[r2SCAN] WMoIrAg in Pmm2: electronic density of states near the Fermi level (within about 0.2 eV) = 0.652 states/eV per atom, mean magnitude of the group velocity on the Fermi surface = 4.100 10⁵ m/s, isotropic shear modulus μ (Hill approximation) = 117.3 GPa, E_Hill = 307.4 GPa, Drude ħω_p (rms average over x, y and z) = 4.815 eV, mean ρ0 × λ over crystal directions = 10.07 10⁻¹⁶ Ω m²
[PBEsol] Al2 As1 B3 N4 in Cm, no. 8: electronic density of states near the Fermi level (within about 0.2 eV) = 0.080 states/eV per atom
[PBEsol] Rb in Im-3m, no. 229, -1.6% equibiaxial strain in (001): electronic density of states near the Fermi level (within about 0.2 eV) = 0.892 states/eV per atom, mean magnitude of the group velocity on the Fermi surface = 7.321 10⁵ m/s, Drude ħω_p (rms average over x, y and z) = 3.780 eV, bare in-plane plasma frequency ωp,ab = 3.784 eV, intraband plasma frequency ωp (E ∥ c) = 3.770 eV, mean ρ0 × λ over crystal directions = 25.15 10⁻¹⁶ Ω m²; vs experimental value: unstrained Rb (Im-3m): plasma energy 3.65 eV (from optical plasma edge, core polarisation neglected)
[PBE] Dy2 O2 Te1 in I4/mmm, no. 139: electronic density of states near the Fermi level (within about 0.2 eV) = 2.604 states/eV per atom, spin polarization near the Fermi level = -94.57 %, maximum spin magnetic moment on a single atom = 4.737 μ_B
[rev-vdW-DF2] CoI2, sheet, two layers, parallel, I over a deeper I: electronic density of states near the Fermi level (within about 0.2 eV) = 0.873 states/eV per atom, spin polarization near the Fermi level = 98.32 %, maximum spin magnetic moment on a single atom = 0.899 μ_B
[PBE] Al1 Ni1 Ru1 in P3m1, no. 156, using the NiCuAl cell parameters: electronic density of states near the Fermi level (within about 0.2 eV) = 0.872 states/eV per atom, mean magnitude of the group velocity on the Fermi surface = 2.542 10⁵ m/s
[PBE] As1 Ga1 N1 Sb1 in Pmm2, no. 25: electronic density of states near the Fermi level (within about 0.2 eV) = 0.242 states/eV per atom, mean magnitude of the group velocity on the Fermi surface = 5.684 10⁵ m/s
[PBE] BaSi2 in R-3m: electronic density of states near the Fermi level (within about 0.2 eV) = 0.426 states/eV per atom, mean magnitude of the group velocity on the Fermi surface = 3.733 10⁵ m/s
[LDA] N1 Re3 in P-6m2, no. 187: electronic density of states near the Fermi level (within about 0.2 eV) = 0.442 states/eV per atom, mean magnitude of the group velocity on the Fermi surface = 6.049 10⁵ m/s
[BLYP] Ca1 Ga1 O1 in P4/nmm, no. 129 (remark: doubtful: it relaxed to a cell whose proportions differ from the given one's by over 8%): electronic density of states near the Fermi level (within about 0.2 eV) = 0.186 states/eV per atom
[PBE] AlMoC2 in P-6m2, on the lattice of AlNbC2: electronic density of states near the Fermi level (within about 0.2 eV) = 0.272 states/eV per atom, mean magnitude of the group velocity on the Fermi surface = 6.853 10⁵ m/s
[PBEsol] 3R-CaSi2: electronic density of states near the Fermi level (within about 0.2 eV) = 0.251 states/eV per atom, mean magnitude of the group velocity on the Fermi surface = 4.099 10⁵ m/s, Drude ħω_p (rms average over x, y and z) = 2.430 eV, bare in-plane plasma frequency ωp,ab = 2.155 eV, intraband plasma frequency ωp (E ∥ c) = 2.903 eV, mean ρ0 × λ over crystal directions = 37.91 10⁻¹⁶ Ω m²